Calculated properties

DFT (PBEsol) gives YNiMnZn (space group #160) a unit cell volume (hexagonal axes) of 206.0 Å³ and a number of atoms in the cell of 12.
MACE-MPA-0 (machine-learned potential) gives In$_{4}$Al$_{3}$GaO$_{12}$ (space group #146) a unit cell volume (hexagonal axes) of 661.1 Å³, a number of formula units Z of 3 and a volume per atom of 11.02 Å³.
DFT (r2SCAN) gives rutile tungsten dioxide a unit-cell volume of 65.93 Å³ and a number of atoms in the cell of 6.
r2SCAN+U predicts that SrYFeO$_{4}$ (space group #51) has a volume of the conventional unit cell of 390.3 Å³ and a number of formula units Z of 4.
DFT (r2SCAN) predicts that CaPdBi (space group #216) has a unit cell volume of 307.8 Å³ and a number of atoms in the cell of 12.
DFT (PBEsol) predicts that Cd$_{4}$HgS$_{2}$Te$_{3}$ (space group #8) has a conventional cell volume (20 atoms) of 604.5 Å³ and a volume per atom of 30.22 Å³.
DFT (PBEsol) gives TiTe$_{4}$ (space group #124) a unit cell volume of 276.9 Å³, a number of formula units Z of 2 and a volume per atom of 27.69 Å³.
DFT (r2SCAN) predicts that Pt$_{5}$SnGe (space group #123) has a unit cell volume of 114.6 Å³ and a number of formula units Z of 1.
DFT (r2SCAN) gives Hf4NiPt (space group I422) a unit cell volume of 225.0 Å³, a number of formula units Z of 2 and a volume per atom of 18.75 Å³.
DFT (PBEsol) predicts that Cs$_{2}$TaOCl$_{5}$ (space group #107) has a unit cell volume (18 atoms) of 526.7 Å³.
DFT (r2SCAN) gives La$_{3}$N$_{2}$ (space group #71) a conventional cell volume (10 atoms) of 226.7 Å³.
DFT (r2SCAN) predicts that SrPb (space group #63) has a unit cell volume (Z = 4) of 292.1 Å³.
r2SCAN+U predicts that Cr$_{2}$TiV$_{2}$O$_{10}$ (space group #6) has a unit cell volume of 673.2 Å³, a number of formula units Z of 4 and a volume per atom of 11.22 Å³.
DFT (LDA) gives sphalerite zinc telluride a cell volume V of 221.9 Å³, a number of atoms in the cell of 8 and a volume per atom of 27.74 Å³.
PBE+D3 gives MgSnO$_{2}$ (space group #99) a volume of the conventional unit cell of 69.26 Å³, a number of atoms in the cell of 4 and a volume per atom of 17.32 Å³.
SevenNet-l3i5 (machine-learned potential) predicts that ordered Ba$_{0.5}$Ca$_{0.5}$S (space group #166) has a unit cell volume (hexagonal axes, 12 atoms) of 339.1 Å³.
DFT (PBEsol) gives anti-CdI2-type tantalum hemicarbide a cell volume V of 40.83 Å³ and a number of atoms in the cell of 3.
SevenNet-0 (machine-learned potential) gives Y2InGaO6 (space group P-6m2) a unit cell volume of 137.4 Å³ and a number of formula units Z of 1.
PET-OMAD-S (machine-learned potential) gives LaInSe$_{2}$ (space group #38) a cell volume of 206.5 Å³, a number of formula units Z of 2 and a volume per atom of 25.81 Å³.
DFT (r2SCAN) predicts that NiPtF$_{6}$ (space group #148) has a unit cell volume (hexagonal axes) of 285.3 Å³ and a number of formula units Z of 3.
DFT (r2SCAN) gives LaHfF$_{7}$ (space group #14) a unit cell volume (Z = 4) of 609.5 Å³.
DFT (r2SCAN) predicts that Ru5Ge (space group P2/m) has a unit-cell volume of 82.95 Å³ and a number of atoms in the cell of 6.
PET-OMat-S (machine-learned potential) predicts that TaNb$_{2}$C$_{2}$ (space group #127) has a unit cell volume of 123.6 Å³ and a number of formula units Z of 2.
DFT (PBEsol) predicts that InAlSb2 (space group P-4m2) has a cell volume V (4 atoms) of 127.3 Å³.
DFT (PBEsol) predicts that Sr$_{2}$BiNbO$_{6}$ (space group #123) has a volume of the unit cell (Z = 1) of 150.1 Å³.
PBE+D3(BJ) gives WReS$_{2}$Se$_{2}$ (space group #187) a cell volume (6 atoms) of 112.2 Å³.
DFT (PBEsol) predicts that Ge4TeSe7 (space group P3m1) has a volume of the unit cell of 279.8 Å³ and a number of atoms in the cell of 12.
r2SCAN+U gives BaW$_{2}$O$_{6}$ (space group #12) a conventional cell volume of 281.9 Å³, a number of atoms in the cell of 18 and a volume per atom of 15.66 Å³.
DFT (PBE) predicts that rock-salt ZrN (space group Fm-3m) has a unit cell volume of 97.87 Å³, a number of formula units Z of 4 and a volume per atom of 12.23 Å³.
r2SCAN+rVV10 predicts that HgBeTe2 (mercury beryllium telluride) (space group Pna2_1) has a unit-cell volume (Z = 4) of 443.2 Å³.
DFT (r2SCAN) gives Sc$_{4}$As$_{3}$S (space group #65) a cell volume of 317.3 Å³ and a number of atoms in the cell of 16.
PET-OMat-S (machine-learned potential) gives AlRhCo$_{2}$ (space group #47) a unit cell volume (4 atoms) of 49.44 Å³.